First-principles data

| Compound | Space group | System | Theory | Result |
|---|---|---|---|---|
| CaNi₂Sn₂ | I4/mmm | - | DFT-r2SCAN | volume 20 Å³/atom |
| AgAu₂Zn(110) slab | P4/mmm | 6.3 Å film | DFT-PBEsol | surface energy 1.1 J/m2 |